Calculated properties

Calculations on a carbon-on-arsenic substitution (C(As)) in monoclinic strontium zinc arsenide (Sr2Zn2As3) (#12) (site multiplicity 4, Wyckoff letter i, coordinates 0.11, 0, 0.96) with r²SCAN with HSE06 band edges yield a (0/-) level relative to the valence band maximum of 0.02 eV and a (0/-) level's depth below the conduction band minimum of 0.64 eV. With r²SCAN+rVV10, we obtain for monoclinic RhSbSe5Zr (#11) a total magnetic moment per atom of 0.00 μ_B/atom. Experimentally, CaSiO3 (cubic perovskite, Pm-3m) has a bulk modulus of 232 GPa (extrapolated to zero pressure, with K' = 4.8, multiple-anvil P-V-T). Calculations on calcium metasilicate-walstromite with DFT-r2SCAN yield an incompressibility of 83 GPa. With r²SCAN+rVV10 with HSE06 band edges, we obtain for a molybdenum-on-tantalum substitution (Mo(Ta)) in monoclinic tantalum palladium sulfide (Ta2PdS6) (#12) a (+/0) level relative to the valence band maximum of 0.10 eV and a (+/0) level's depth below the conduction band minimum of 0.20 eV. With DFT-r2SCAN, we obtain for the (101) surface of Zr2Ta3Ge4 (Pnma) an E_vac − EF of 3.98 eV. Calculations on hexagonal FeB (iron monoboride) (#187) with DFT-HSE06 yield a lowest q = 0 optical phonon frequency ν_opt (minus sign if imaginary) of 562.5 cm^-1. With r²SCAN+rVV10, we obtain for rhombohedral P2Se6V (#146) an E_hull of 14 meV atom⁻¹, an E_coh of 3.48 eV per atom and a crystallographic density Dx of 4.42 g cm⁻³. With r²SCAN+D3(BJ), we obtain for Al6TeSe2S3 (P3m1) a lowest photon energy hν with α ≥ 10 μm⁻¹ of 2.960 eV, a reflectance R at λ = 589 nm of 22.48 %, a n(589 nm) of 2.803, an absorption index k at 589 nm of 0.001, a n(193 nm) of 2.216 and an absorption index k at 193 nm of 2.348.